{"formula": "KTi2CO2", "sg": "P-3m1, #164", "xc": "DFT (r2SCAN)", "unit cell volume (Z = 1) [Å³]": 69.18}
{"formula": "ordered CaPdRuSi1.5Ge0.5", "sg": "C2, #5", "xc": "DFT (PBEsol)", "unit cell volume (20 atoms) [Å³]": 337.8, "volume per atom [Å³]": 16.89}
{"formula": "Li2Si2O5", "sg": "Ccc2, #37", "xc": "DFT (r2SCAN)", "unit cell volume (36 atoms) [Å³]": 406.1}
{"formula": "Pt4GaSn", "sg": "P4/mmm, #123", "xc": "DFT (r2SCAN)", "unit cell volume [Å³]": 107.6, "number of atoms in the cell": 6}